Within DFT-r2SCAN, Nb3 Re1 Ta4 (P4/mmm) is found to have an energy above hull of 24 meV/atom, a cohesive energy of 7.47 eV/atom, a states at Fermi level of 0.98 per eV per atom, an unenhanced Sommerfeld coefficient of 18.56 mJ/(mol K²), a density of 14.09 g/cm³ and a formation energy with spin-orbit coupling of -0.133 eV/atom.
Within DFT-r2SCAN, Ga5 Pt4 Y2 (Fmmm) is found to have an energy above hull of 73 meV/atom, a cohesive energy of 5.03 eV/atom, a states at Fermi level of 0.25 per eV per atom, an unenhanced Sommerfeld coefficient of 6.4 mJ/(mol K²), a density of 10.85 g/cm³ and a formation energy with spin-orbit coupling of -0.899 eV/atom.
Within DFT-r2SCAN, YZrNi2 (Amm2) is found to have an energy above hull of 53 meV/atom, a cohesive energy of 5.14 eV/atom, a states at Fermi level of 0.74 per eV per atom, an unenhanced Sommerfeld coefficient of 6.96 mJ/(mol K²) and a density of 6.82 g/cm³.
Al9 Co3 Nd2 (Cmcm) was studied in DFT-r2SCAN, where its energy above hull equals 24 meV/atom, its states at Fermi level equals 0.45 per eV per atom, its unenhanced Sommerfeld coefficient equals 14.8 mJ/(mol K²) and its density equals 5.21 g/cm³.